First-principles data

diffusion Monte Carlo on cohesion (with LDA's fixed nodes) gives cristobalite-type PON (I212121) a DMC cohesive energy of 4.94 eV per atom.